Ga2Se2S [Cc]; r2SCAN; maximum Pockels coefficient r_max 3.92 pm/V; maximum n³r 59.6 pm/V; maximum electro-optic figure of merit n³r/ε (ε along the field) 5.21 pm/V
orthorhombic GeO4PbSr [P2_12_12_1]; r2SCAN; maximum Pockels coefficient r_max 1.80 pm/V; maximum n³r 14.1 pm/V; maximum electro-optic figure of merit n³r/ε (ε along the field) 0.76 pm/V
trigonal CoLaO6Se [P312]; r²SCAN and r²SCAN+U; maximum Pockels coefficient r_max 0.93 pm/V; maximum n³r 10.3 pm/V; maximum electro-optic figure of merit n³r/ε (ε along the field) 0.69 pm/V
tetragonal CaGe2N4Sr [I-4]; r2SCAN; maximum Pockels coefficient r_max 3.27 pm/V; maximum n³r 40.9 pm/V; maximum electro-optic figure of merit n³r/ε (ε along the field) 2.48 pm/V